Computed values

r²SCAN predicts that Ba6Mg7 (R-3m, No. 166) has an E_above_hull of 56 meV/atom, a cohesion energy of 1.88 eV per atom, a total DOS at the Fermi energy of 0.93 per eV per atom, a band-structure Sommerfeld coefficient γ_band of 28.5 mJ/(mol K²) and a density of 3.25 g/cm3.
PBEsol+DMFT gives Zr4MnFe3 (P4/mmm) a γ of 20.136 mJ/(mol K²).
r²SCAN predicts that Ta5NiRu6 (Immm, No. 71) has an E_above_hull of 45 meV/atom, a cohesion energy of 7.21 eV per atom, a total DOS at the Fermi energy of 0.52 per eV per atom, a band-structure Sommerfeld coefficient γ_band of 14.6 mJ/(mol K²), a density of 14.28 g/cm3 and a formation energy with SOC of -0.371 eV per atom.
r²SCAN gives Y6Rh2Sn (Immm, No. 71) an E_above_hull of 31 meV/atom, a cohesion energy of 4.99 eV per atom, a total DOS at the Fermi energy of 0.66 per eV per atom, a band-structure Sommerfeld coefficient γ_band of 13.95 mJ/(mol K²), a density of 6.01 g/cm3 and a formation energy with SOC of -0.674 eV per atom.
r²SCAN gives Ti2MnB2 (P4/mbm, No. 127) an E_above_hull of 0.0 meV/atom, a cohesion energy of 5.74 eV per atom, a total DOS at the Fermi energy of 0.26 per eV per atom, a band-structure Sommerfeld coefficient γ_band of 3.05 mJ/(mol K²) and a density of 5.54 g/cm3.
r²SCAN gives SrSc2F8 (C2/m, No. 12) a phonon entropy Sph(50 K) of 13 J/(mol K), a phonon entropy Sph(100 K) of 56 J/(mol K), a phonon entropy Sph(200 K) of 157 J/(mol K), a phonon entropy Sph(298 K) of 242 J/(mol K), a phonon entropy Sph(600 K) of 417 J/(mol K) and a phonon entropy Sph(1000 K) of 553 J/(mol K).
r²SCAN predicts that Ti3NbRh4 (Pmma) has an E_above_hull of 78 meV/atom, a cohesion energy of 5.96 eV per atom, a total DOS at the Fermi energy of 0.89 per eV per atom, a band-structure Sommerfeld coefficient γ_band of 16.80 mJ/(mol K²) and a density of 8.93 g/cm3.
PBEsol+DMFT gives ScNb2O6 (P2_1/c, No. 14) a γ of 13.788 mJ/(mol K²).
r²SCAN predicts that La2Mg4PtCu (Amm2, No. 38) has an E_above_hull of 0.0 meV/atom, a cohesion energy of 3.50 eV per atom, a total DOS at the Fermi energy of 0.50 per eV per atom, a band-structure Sommerfeld coefficient γ_band of 9.36 mJ/(mol K²), a density of 5.61 g/cm3 and a formation energy with SOC of -0.455 eV per atom.
r²SCAN gives Ag4Au7Al (P-3m1, No. 164) an E_above_hull of 53 meV/atom, a cohesion energy of 3.34 eV per atom, a total DOS at the Fermi energy of 0.27 per eV per atom, a band-structure Sommerfeld coefficient γ_band of 7.7 mJ/(mol K²), a density of 14.73 g/cm3 and a formation energy with SOC of -0.087 eV per atom.
PBEsol+DMFT predicts that ScZrV2Bi2 (I4mm, No. 107) (at the lattice parameters of ScZrV2Sb2) has a γ of 9.384 mJ/(mol K²).
HSE06, harmonic predicts that Cu2ZnGeTe3S (Cm, No. 8) has a phonon entropy at 298 K calculated with the HSE06 hybrid functional of 307.2 J/(mol K), an upper-to-lower edge frequency ratio of the lowest phonon band gap (HSE06, 1 if no gap) of 1.17, a HSE06 hybrid-functional frequency of the top Gamma-point mode excluding the LO shift of 326 1/cm, a frequency of the most unstable phonon mode in HSE06 (negative, or 0 if all modes are stable) of 0 1/cm, a lowest ω_opt(Γ) from HSE06 (< 0 if imaginary) of 58 1/cm and a HSE06 mean phonon frequency ⟨ω⟩ of 146 1/cm.
r²SCAN gives CaLaPdZn (F-43m) an E_above_hull of 59 meV/atom, a cohesion energy of 3.40 eV per atom, a total DOS at the Fermi energy of 0.70 per eV per atom, a band-structure Sommerfeld coefficient γ_band of 6.60 mJ/(mol K²) and a density of 6.03 g/cm3.
PBEsol+DMFT predicts that BaNiS3 (P6_3/mmc, No. 194) has a γ of 2.860 mJ/(mol K²).
r²SCAN+rVV10 predicts that Rb2Th2S5 (Cmce, No. 64) has a heat capacity Cv at 50 K of 80.1 J/(mol K), a heat capacity Cv at 100 K of 147.6 J/(mol K), a heat capacity Cv at 200 K of 197.1 J/(mol K), a heat capacity Cv at 298 K of 211.5 J/(mol K), a heat capacity Cv at 600 K of 221.4 J/(mol K) and a heat capacity Cv at 1000 K of 223.2 J/(mol K).
PBEsol+DMFT gives vanadium disulfide (VS2) (P4_2/mnm, No. 136) a γ of 8.847 mJ/(mol K²).